Calculated properties

| Compound | Symmetry | Functional | Result |
|---|---|---|---|
| orthorhombic Ga1 Mg1 Pd2 | Cmcm, No. 63 | DFT-r2SCAN | volume of the conventional unit cell 239.4 Å³; number of formula units Z 4 |
| orthorhombic Pt3 Sc2 Zn1 | Cmmm, No. 65 | DFT-r2SCAN | cell volume 195.4 Å³; number of atoms in the cell 12 |
| Pt3P2 | Pccn | DFT-r2SCAN | unit cell volume 324.8 Å³; number of atoms in the cell 20 |
| trigonal Cd3 Se5 Te1 Zn3 | P3m1, No. 156 | SCAN | unit cell volume (Z = 1) 316.1 Å³ |
| monoclinic C₁₄H₄Se₁₂ | P2₁, No. 4 | rVV10 | conventional cell volume 1072 Å³; number of atoms in the cell 60 |
| tetragonal Pd7 Pt8 Y4 | P4/m, No. 83 | DFT-r2SCAN | unit-cell volume (Z = 1) 329.1 Å³ |
| SmRh3B | Pm-3m | DFT-PBEsol | unit-cell volume 72.98 Å³; number of formula units Z 1 |
| monoclinic Al4 Cu2 W3 | C2/m, No. 12 | SG4 | cell volume V 255.4 Å³; number of atoms in the cell 18 |
| monoclinic Ba1 O7 Sn2 Zr1 | C2, No. 5 | DFT-HSE06 | cell volume V 360.1 Å³; number of formula units Z 2 |
| monoclinic indium(III) chloride | C2/m, No. 12 | r²SCAN+rVV10 | unit-cell volume 420.8 Å³; number of formula units Z 4 |
| trigonal Mg1 O6 Zn5 | P-3m1, No. 164 | r²SCAN+D4 | unit-cell volume (12 atoms) 114.8 Å³; volume per atom 9.562 Å³ |
| monoclinic Br1 H1 S1 | P2₁, No. 4 | r²SCAN+D4 | conventional cell volume 124.8 Å³; number of atoms in the cell 6 |
| orthorhombic Au1 Br32 Cl16 Sr16 Tl15 | Cmm2, No. 35 | r²SCAN+rVV10 | unit cell volume (Z = 2) 5307 Å³; volume per atom 33.17 Å³ |
| orthorhombic Cd4 S1 Se2 Te1 | Pmm2, No. 25 | HISS | unit cell volume (8 atoms) 232.3 Å³ |
| monoclinic S4 Se2 Ta1 W2 | Cm, No. 8 | rVV10 | volume of the conventional unit cell 358.6 Å³; number of formula units Z 2 |
| monoclinic Ag2 Al2 S1 Se3 | C2, No. 5 | DFT (LDA) | conventional cell volume 360.1 Å³; number of formula units Z 2; volume per atom 22.50 Å³ |